Computed values

Q: What does r²SCAN+rVV10 give for C4H6Cl4Cu4N4 in P21/c?
A: The energy above the convex hull is 222 meV per atom, the crystal binding energy relative to isolated atoms is 4.12 eV atom⁻¹ and the volumetric mass density is 3.03 g/cc.

Q: What does DFT (r2SCAN) give for Na4AgAuAs2 in C2/m?
A: The energy above the convex hull is 0.0 meV per atom, the crystal binding energy relative to isolated atoms is 2.58 eV atom⁻¹, the volumetric mass density is 5.03 g/cc and the ΔE_f with SOC is -0.537 eV atom⁻¹.

When HfO2 (monoclinic, P21/c) is measured, the cohesive energy is 7.6959 eV per atom (0 K). When HfO2 (phase not stated) is measured, the formation enthalpy is -273.6 kcal/mol (298.15 K, combustion calorimetry). When HfO2 (tetragonal, P42/nmc) is measured, the density is 10.1 g/cm³.
Task: estimate the DFT (r2SCAN) result for HfO2 (hafnium oxide) in Pmn21.
Answer: energy above the convex hull 41 meV per atom, crystal binding energy relative to isolated atoms 7.78 eV atom⁻¹, volumetric mass density 10.45 g/cc and ΔE_f with SOC -3.755 eV atom⁻¹

Q: What does DFT (r2SCAN) give for Be2TeSe in P-4m2?
A: The energy above the convex hull is 42 meV per atom, the crystal binding energy relative to isolated atoms is 3.76 eV atom⁻¹, the volumetric mass density is 4.69 g/cc and the ΔE_f with SOC is -0.653 eV atom⁻¹.